formula & symmetry & system & functional & remark & result \\
\hline
monoclinic Y$_{2}$MoO$_{6}$ & - & - & DFT-HSE06 & - & calculated band gap 3.43 eV \\
BaLaPuO$_{6}$ (barium lanthanum plutonium oxide) & P$\bar{3}$1c, trigonal & - & r2SCAN shifted to the HSE06 gap & - & refractive index at 589 nm (E ⊥ c) 2.21; RI at 589 nm (along c) 2.02 \\
Sn$_{3}$SeS$_{3}$ & P2$_{1}$/m, monoclinic & - & r2SCAN+SOC & The undoped crystal's own electrons and holes change the coefficient by 10 μV/K or more up to 10¹⁹ per cm³ at 300 K, up to 10²⁰ at 600 K and up to 10²⁰ at 900 K, and the second set's often at heavier doping and lower temperature too. Those values, of which some even have their sign reversed, hang on the overlap, and on giving electrons and holes the same relaxation time. r2SCAN can close a real gap. HSE06 gives these bands a gap of 0.20 eV & intrinsic conductivity per unit relaxation time (σ/τ) along the best-conducting principal axis at T = 300 K 3.5 ×10¹⁸ per Ω m s; intrinsic conductivity per unit relaxation time (σ/τ) along the best-conducting principal axis at T = 600 K 6.5 ×10¹⁸ per Ω m s; intrinsic conductivity per unit relaxation time (σ/τ) along the best-conducting principal axis at T = 900 K 9.4 ×10¹⁸ per Ω m s; second-largest eigenvalue of the σ/τ tensor at zero doping and 300 K 1.5 ×10¹⁸ per Ω m s; second-largest eigenvalue of the σ/τ tensor at zero doping and 600 K 4.4 ×10¹⁸ per Ω m s; second-largest eigenvalue of the σ/τ tensor at zero doping and 900 K 9.1 ×10¹⁸ per Ω m s \\
Hf$_{4}$Ti$_{2}$CN$_{5}$ & P1, triclinic & neutral carbon-on-nitrogen antisite (site 3 of 5), supercell size: 24 atoms, reference: pure elements & DFT-PBEsol & - & defect formation enthalpy ΔH$_{f}$ 1.57 eV \\
intermetallic Pd$_{2}$AuGa$_{2}$ & P4/mbm, tetragonal & - & DFT-r2SCAN & - & ΔE$_{f}$ -0.48 eV/atom \\
U$_{2}$SbTe & P4/mmm, tetragonal & - & DFT-r2SCAN & - & ρ$_{calc}$ 9.35 g/cc; formation energy ΔE$_{cp}$ relative to the most competing phases 9 meV per atom; atomisation energy per atom 4.79 eV/atom; Fermi-level density of states 0.62 per eV per atom \\
Ni$_{2}$Mn$_{3}$O$_{8}$ (nickel manganese oxide) & Pmn2$_{1}$, orthorhombic & - & r2SCAN+U & without LO-TO splitting & highest-frequency Γ mode without LO–TO splitting 741 1/cm \\
Cr4O7 & P-1 & - & r2SCAN+U & - & intraband plasma frequency 0.79 eV; root-mean-square Fermi velocity 1.04 ×10⁵ m/s; electrical resistivity times electron MFP 87.4 ×10⁻¹⁶ Ω m²; lowest free-carrier plasma energy 0.59 eV; maximum plasma frequency 1.07 eV; product of bulk resistivity and mean free path (ρ$_{0λ}$) along the optimal axis 54.8 ×10⁻¹⁶ Ω m² \\